Computed values

* β-AlGaO3/β-Al0.75Ga1.25O3 on β-AlGaO3(010): a dielectric-dependent hybrid + spin-orbit coupling electron barrier from the first layer into the second -0.339 eV, computed first layer's gap 6.41 eV, computed second layer's gap 6.04 eV
* K3Na2AgF9 (space group C2/m): r2SCAN magnetisation 0.051 T, spin polarisation at Fermi level 100 %
* KNdS2 (space group R-3m), Nd vacancy: r2SCAN+rVV10 with HSE06 band edges (remark: further charges may be stable) emission width at 300 K (electron capture at charge -2) 0.43 eV
* CaScBi2 (space group R-3m): r2SCAN+rVV10 wavelength (dip in reflectance) 490 nm, reflectance (dip in reflectance) 30 %